DFT results

According to r2SCAN+rVV10, tetragonal NbO2(101) with a cubic Si(111) overlayer has a shortest film–substrate distance of 1.70 angstrom.
According to r2SCAN+rVV10, rhombohedral BaNiF6(11-20) with a hexagonal WC(10-10) overlayer has a shortest film–substrate distance of 1.44 angstrom and an interfacial dipole of -1.56 eV.
According to r2SCAN+rVV10, cubic CaTe(100) with a trigonal TiSe2(0001) overlayer has a shortest film–substrate distance of 3.33 angstrom and an interfacial dipole of 0.84 eV.
At the r2SCAN+rVV10 level, HfO2(010) [Pbca] with a trigonal SiO2(10-10) overlayer shows a shortest film–substrate distance of 1.64 angstrom.
At the r2SCAN+rVV10 level, monoclinic Y2SiO5(10-1) with a hexagonal Lu(10-11) overlayer shows a shortest film–substrate distance of 2.17 angstrom and an interfacial dipole of 1.44 eV.
At the r2SCAN+rVV10 level, cubic PbTiO3(100) with a hexagonal Ta2GaC(0001) overlayer shows a shortest film–substrate distance of 2.03 angstrom and an interfacial dipole of 1.33 eV.
According to r2SCAN+rVV10, cubic Ag3PO4(110) with a cubic CoSi(110) overlayer has a shortest film–substrate distance of 1.73 angstrom and an interfacial dipole of 0.30 eV.
At the r2SCAN+rVV10 level, cubic C(100) with a cubic LaAlO3(100) overlayer shows a shortest film–substrate distance of 1.33 angstrom.